Calculated properties

rhombohedral PaCe3Na4Te8 (space group R-3m)
functional: r²SCAN+rVV10
electrons per atom (filled shells, Ce 5d): 1.8
electrons per atom (filled shells, Ce 4f): 1.3
band centre from the Fermi level (filled shells, Ce 4f): -0.89 eV
electrons per atom (filled shells, Pa 6d): 2.2
electrons per atom (filled shells, Pa 5f): 2.0
band centre from the Fermi level (filled shells, Pa 5f): -0.58 eV

orthorhombic In2Pd (space group Fddd)
functional: r2SCAN
interband ε2 (3 eV): 12
interband ε2 (5 eV): 5.4

orthorhombic WTaKO6 (space group Ima2)
functional: r2SCAN
field gradient Vzz (K): 2.17 ×10²¹ V/m²
field gradient's asymmetry (K): 0.16
quadrupole coupling size (K): 3.16 MHz
highest NQR line (K): 1.59 MHz
field gradient Vzz (Ta): -9.84 ×10²¹ V/m²
field gradient's asymmetry (Ta): 0.53

tetragonal CaSr2BaSb2O(100) surface (space group I4mm), 7.4-Å-thick slab
functional: r2SCAN
mean distance to the nearest neighbour: 2.757 Å
distance between the film's outermost nuclei: 5.512 Å
shortest distance between two atoms: 2.254 Å